Simulation summary

Q: What does r²SCAN give for As2CuZr (P4/nmm, No. 129) (remark: metallic, and in good metals electrons carry most of the heat)?
A: The K/μ is 2.33, the longitudinal wave speed c_L is 5.05 km s⁻¹, the transverse sound velocity is 2.64 km s⁻¹, the mean sound velocity v_m is 2.95 km s⁻¹, the θ_Debye is 342 K and the minimum lattice thermal conductivity is 0.87 W m-1 K-1.

Q: What does r²SCAN give for MgNi4P2 (R-3m, No. 166)?
A: The unscreened intraband plasma energy is 5.17 eV, the minimum unscreened ħω_p over polarizations is 3.92 eV, the first (lowest) plasmon energy is 19.30 eV, the total solar absorptance of an opaque surface is 40 %, the light transmittance τ_v of a 10 nm layer is 28 % and the spectral width of the indefinite-permittivity range is 0.00 eV.

Task: estimate the r²SCAN result for Li3DyP2 (P-3m1).
Answer: hole effective mass in the ab plane 1.2 m_0 and c-axis hole mass m_h,c 0.16 m_0

Task: estimate the r2SCAN+rVV10 with HSE06 band edges result for Nd incorporated on the In sublattice in AsIn2P (P-4m2, No. 115) (optimal growth conditions for forming the defect).
Answer: formation energy with the Fermi level at midgap 1.83 eV

Q: What does LDA give for SrIn2SnO6 (R3) (remark: doubtful: it includes the strain energy of another functional's geometry)?
A: The formation enthalpy is -2.20 eV/atom.

Q: What does r²SCAN give for FLa2NSe (C2/m, No. 12) (T/K = 300)?
A: The median v_g (heat carriers, lowest-κ direction) is 1.3 km s⁻¹ and the median lifetime of heat-carrying phonons along the direction of lowest thermal conductivity is 15 ps.

Task: estimate the PBEsol result for SrAg2PbGe (Imm2) (on the lattice of SrAg2GaGe) (remark: without LO-TO splitting).
Answer: highest phonon wavenumber at q = 0 (without LO–TO splitting) 272 cm-1

Task: estimate the r²SCAN result for CsF6K3Rb2 (C2/m, No. 12).
Answer: Rb quadrupolar coupling constant C_Q (absolute value) 9.40 MHz and highest Rb NQR frequency 4.76 MHz

Q: What does HSE06 give for the Se 3d5/2 core level of 1T-ZrSe2 (P-3m1)?
A: The core-level binding energy referenced to the VBM is 52.47 eV.

Task: estimate the r2SCAN+U result for ZnScCrO4 (Imma).
Answer: vibrational free energy at 50 K 70 meV per atom, vibrational free energy at 100 K 69 meV per atom, vibrational free energy at 200 K 63 meV per atom, vibrational free energy at 298 K 49 meV per atom, vibrational free energy at 600 K -28 meV per atom and vibrational free energy at 1000 K -185 meV per atom

Task: estimate the r²SCAN result for In2SnY (I-4m2, No. 119).
Answer: unscreened intraband plasma energy 5.41 eV, minimum unscreened ħω_p over polarizations 5.08 eV, first (lowest) plasmon energy 12.69 eV, plasmonic quality factor −ε_1/ε_2 at 633 nm 0.14, total solar absorptance of an opaque surface 32 % and light transmittance τ_v of a 10 nm layer 10 %

Q: What does r²SCAN give for AuGa2LaZn (I-4m2, No. 119)?
A: The absorptive part of the interband relative permittivity at 3 eV is 11 and the absorptive part of the interband relative permittivity at 5 eV is 8.7.

Task: estimate the r2SCAN+SOC result for C3N2Ti3V2 (I4/mmm, No. 139) (same cell size and shape as Hf3V2C3N2).
Answer: electronic density of states near the Fermi level (within about 0.2 eV) 0.547 states/eV per atom

Task: estimate the r²SCAN result for CdLa2O6Pb (R3, No. 146).
Answer: lowest zone-centre optic mode frequency (negative when imaginary) 107.6 cm-1, direction-averaged optical dielectric constant 4.932, mean long-wavelength refractive index 2.221 and extraordinary minus ordinary refractive index -0.080

Task: estimate the r²SCAN result for LaMg5In7 (Imm2).
Answer: atomic volume 24.4 Å³/atom

Task: estimate the PBEsol result for a (010) slab of CoPd5Si3 (Amm2, No. 38) (nonmagnetic calculation).
Answer: work function 4.85 eV

Q: What does r2SCAN+rVV10 give for Na3Np2PuSe6 (C2/m, No. 12)?
A: The effective DOS N_v (T = 300 K) is 1.1e+20 cm⁻³, the valence-band separation E_v1 − E_v2 within the VBM spin channel is 0.00 eV and the energy separation between the spin-up and spin-down valence-band maxima is 1.63 eV.

Task: estimate the r2SCAN+rVV10 result for IrIBr6 (C2/m).
Answer: unscreened intraband plasma energy 1.75 eV, minimum unscreened ħω_p over polarizations 1.05 eV, first (lowest) plasmon energy 1.32 eV, spectral width of the transmission window above the plasmon 0.00 eV, total solar absorptance of an opaque surface 76 % and light transmittance τ_v of a 10 nm layer 71 %

Task: estimate the r2SCAN+rVV10 result for F7PSn (P1, No. 1).
Answer: average net Bader charge per Sn atom 1.71 e, average net Bader charge per P atom 4.00 e and average net Bader charge per F atom -0.82 e

Task: estimate the HSE06 result for the (311) surface of Sm2SCl4 (C2/c) (ending in half a plane of Cl over half a plane of Cl and SCl, from the bulk band edges) (remark: 4f levels left out).
Answer: valence band maximum below the vacuum level 7.71 eV

Task: estimate the r2SCAN shifted to the HSE06 gap result for Al3CaO7Y (P21, No. 4).
Answer: n(0) 1.71, high-frequency dielectric constant 2.93, n at 589 nm 1.73, Δn (long-wavelength limit) 0.012, birefringence at 589 nm 0.014 and Abbe number 55

Q: What does HSE06+SOC give for electrons in K2O2 (Cmce)?
A: The highest power factor normalised by the relaxation time at 300 K is 9.1 ×10¹⁰ W/(m K² s), the highest power factor normalised by the relaxation time at 600 K is 22 ×10¹⁰ W/(m K² s) and the highest power factor normalised by the relaxation time at 900 K is 36 ×10¹⁰ W/(m K² s).

Task: estimate the optB86b-vdW result for TiTl2 (C2/m, No. 12).
Answer: ρ_calc 10.98 g/cc, E_compound − E_competing phases 366 meV per atom and DOS at the Fermi level 0.59 per eV per atom

Task: estimate the r²SCAN result for SrCu4As2 (R-3m).
Answer: CIE L* 75, a* value -2, yellowness (b*) 4 and chroma C* 5